Task: estimate the PBEsol result for Ge2PbS3 (P-3m1).
Answer: unit cell volume 126.5 Å³ and number of atoms in the cell 6

Task: estimate the PBE+D3(BJ) result for AlB3N3P (Pmm2).
Answer: cell volume (Z = 1) 88.94 Å³

Q: What does r2SCAN give for L10 FePd?
A: The unit cell volume (2 atoms) is 27.42 Å³ and the volume per atom is 13.71 Å³.

Q: What does PET-OMAD-S (machine-learned potential) give for CuPt-ordered InGaSb₂?
A: The volume of the unit cell (hexagonal axes) is 379.0 Å³ and the number of formula units Z is 3.